First-principles data

Crystal & Space group & Method & Remark & Energy relative to the P-4m2 structure [meV/atom] \\
\hline
rhombohedral ordered In$_{0.5}$Al$_{0.5}$Sb & R3m & AM05 & doubtful: it includes the strain energy of another functional's geometry & 5.36 \\